Calculated properties

| formula | symmetry | case | theory | remark | result |
|---|---|---|---|---|---|
| LaZnGeBr | R$\bar{3}$m | - | r²SCAN+rVV10 | - | electron density of states mass 1.4 m_e; effective density of conduction states at 300 K 4.1e+19 per cm³; distance to the next conduction band 0.61 eV; hole mass 1.6 m_e; hole density of states mass 2.9 m_e; effective density of valence states at 300 K 1.2e+20 per cm³ |
| Sc$_{3}$C$_{2}$ | P$\bar{3}$m1 | at 15 GPa | PBEsol | - | density of states within about 0.2 eV of the Fermi level 0.344 states/eV per atom |
| CuMn$_{5}$(PO$_{4}$)$_{4}$ | P2$_{1}$ | - | r²SCAN+U | - | volume 12.0 Å³ per atom |
| Rb$_{6}$ZnTl$_{6}$Sn$_{6}$ | R$\bar{3}$ | (01$\bar{1}$2) surface plane | r²SCAN | perhaps lowered by a distortion | surface energy 0.24 J/m² |